Calculated properties

| Crystal | Symmetry | Functional | Result |
|---|---|---|---|
| NiAgY | Imma, #74 | MACE-MPA-0 (machine-learned potential) | unit-cell volume 222.6 Å³; number of formula units Z 4 |
| HgZnCuBS₄ | I4̄, #82 | PBEsol | unit-cell volume 278.7 Å³; number of formula units Z 2 |
| Zn₄Li₁₀O₉ | P4₂/nmc, #137 | PET-OMat-S (machine-learned potential) | unit-cell volume 450.2 Å³; number of formula units Z 2 |
| C₁₃H₁₃N₅O₆ | P1̄, #2 | r2SCAN+rVV10 | unit-cell volume (Z = 2) 697.1 Å³ |
| NaSrAgC4 | Cmcm | r2SCAN | unit-cell volume (28 atoms) 555.8 Å³ |
| Sn₂AuPdSr | P4/nmm, #129 | PET-MAD-S 1.6 (machine-learned potential) | unit-cell volume (10 atoms) 242.5 Å³ |
| Ag₂MgSiTeSe₃ | Cm, #8 | r2SCAN | unit-cell volume 424.7 Å³; number of formula units Z 2 |
| PbAgSm | P6₃mc, #186 | PBE | unit-cell volume 156.8 Å³; number of atoms in the cell 6; volume per atom 26.14 Å³ |
| Sn₃Cu₂Sr₂ | Cmcm, #63 | r2SCAN | unit-cell volume (Z = 4) 709.5 Å³ |
| CsCl-type CdCa | - | PET-MAD-S 1.6 (machine-learned potential) | unit-cell volume 55.36 Å³; number of formula units Z 1; volume per atom 27.68 Å³ |
| NbHfN₂ | R3̄m, #166 | PW91 | unit-cell volume (hexagonal axes) 136.3 Å³; number of atoms in the cell 12 |
| Rh₂Mg₃Sb₄ | P1, #1 | r2SCAN+rVV10 | unit-cell volume 1655 Å³; number of formula units Z 8; volume per atom 22.99 Å³ |
| ordered In₀.₈Al₀.₂N | Cm, #8 | SG4 | unit-cell volume (20 atoms) 286.0 Å³ |
| Zr₂BrCl | P3m1, #156 | rev-vdW-DF2 | unit-cell volume 92.80 Å³; number of formula units Z 1; volume per atom 23.20 Å³ |
| SrPdO3 | P63/mmc | r2SCAN+rVV10 | unit-cell volume (10 atoms) 133.1 Å³ |
| Pt₂Ge₂TeS | P2₁, #4 | PET-OMAD-S (machine-learned potential) | unit-cell volume 225.0 Å³; number of atoms in the cell 12 |
| Ga3CrTe6 | R-3m | r2SCAN+rVV10 | unit-cell volume (hexagonal axes) 853.2 Å³; number of formula units Z 3 |
| LaCsO₂ | R3̄m, #166 | r2SCAN | unit-cell volume (hexagonal axes, Z = 3) 254.6 Å³ |
| Bi₂La₃Se | Immm, #71 | PBEsol | unit-cell volume 391.3 Å³; number of atoms in the cell 12; volume per atom 32.61 Å³ |
| RuN₃O₃I | P6₃mc, #186 | rVV10 | unit-cell volume 327.6 Å³; number of formula units Z 2 |
| Zr3Nb2Pt | Cmmm | PBEsol | unit-cell volume (Z = 2) 226.0 Å³ |
| LuCuS2 | P3m1 | HSEsol | unit-cell volume 76.68 Å³; number of atoms in the cell 4; volume per atom 19.17 Å³ |
| Al₂GaP₃ | Imm2, #44 | PET-OMAD-S+D3(BJ) (machine-learned potential) | unit-cell volume 238.0 Å³; number of formula units Z 2; volume per atom 19.83 Å³ |
| Nb₆LiCl₁₉ | Pmma, #51 | r2SCAN+rVV10 | unit-cell volume (Z = 2) 1218 Å³ |